| compound | symmetry | theory | remark | magnetic moment [μB per formula unit] |
|---|---|---|---|---|
| LiScSb4O8 | P-4b2 | r2SCAN+rVV10 | - | 0.00 |
| cubic potassium bismuthide | #225 | r2SCAN+rVV10 | - | 0.00 |
| Ag2Ni3Co | #10 | LDA (VWN) | another spin order may be lower | 3.23 |
| Ni8Mg | #65 | r²SCAN | - | 4.97 |
| ZnNdRbSe3 | #63 | r²SCAN | 4f moments left out | 0.00 |
| As2SeS2 | P21/c | r2SCAN+rVV10 | - | 0.00 |
| Hg3SeS2 | #9 | vdW-DF-cx | - | 0.00 |
| C5H5ClCuN2O3 | #15 | r2SCAN+rVV10 | - | 0.00 |
| Y7PbN7 | #123 | r²SCAN | - | 0.00 |
| ScTi9N9 | P-1 | r²SCAN | - | 0.00 |
| FeCs7O2 | #143 | r²SCAN | - | 0.2 |
| Co3PdAs2 | P4mm | r²SCAN | - | 0.00 |